We ran DFT-r2SCAN on Cr2RhIr in #139 and found that its modulus of the Cr atomic spin moment with SO coupling is 2.75 μ_B.
We ran r²SCAN+rVV10 on K2Pu2SnS6 in #12 and found that its modulus of the Pu atomic spin moment with SO coupling is 4.52 μ_B and its total m_s (with SOC) is 9.71 μB per formula unit.
When KW3Cl9 in P-31m is calculated with r²SCAN+U, the modulus of the W atomic spin moment with SO coupling is 1.52 μ_B.
When SrAg2AuBr8 in #10 is calculated with r²SCAN+rVV10, the modulus of the Ag atomic spin moment with SO coupling is 0.15 μ_B and the total m_s (with SOC) is 0.99 μB per formula unit.
We ran r²SCAN+rVV10 on Ta4MoS8 in P-3m1 and found that its modulus of the Mo atomic spin moment with SO coupling is 0.25 μ_B and its total m_s (with SOC) is 0.80 μB per formula unit.
When FePd12Sb3 in #123 is calculated with DFT-r2SCAN, the modulus of the Fe atomic spin moment with SO coupling is 3.59 μ_B and the total m_s (with SOC) is 4.12 μB per formula unit.
When Na2BiNpSe4 in #10 is calculated with r²SCAN+rVV10, the modulus of the Np atomic spin moment with SO coupling is 3.58 μ_B.
We ran DFT-r2SCAN on Ti2Zn2Sn in #65 and found that its modulus of the Ti atomic spin moment with SO coupling is 0.31 μ_B.
We ran r²SCAN+U+rVV10 on Rb2HgMnBr6 in C2/m and found that its modulus of the Mn atomic spin moment with SO coupling is 4.51 μ_B.
When Hf2VFe3 in #166 is calculated with DFT-r2SCAN, the modulus of the Hf atomic spin moment with SO coupling is 0.33 μ_B, the modulus of the V atomic spin moment with SO coupling is 1.16 μ_B, the modulus of the Fe atomic spin moment with SO coupling is 2.28 μ_B and the total m_s (with SOC) is 3.90 μB per formula unit.
We ran DFT-r2SCAN on CoIr4Ga5 in #123 and found that its modulus of the Co atomic spin moment with SO coupling is 1.10 μ_B.
We ran DFT-r2SCAN on FeRhPd2Pt2 in Pmc21 and found that its modulus of the Fe atomic spin moment with SO coupling is 3.50 μ_B, its modulus of the Rh atomic spin moment with SO coupling is 0.53 μ_B, its modulus of the Pd atomic spin moment with SO coupling is 0.22 μ_B, its modulus of the Pt atomic spin moment with SO coupling is 0.26 μ_B and its total m_s (with SOC) is 4.82 μB per formula unit.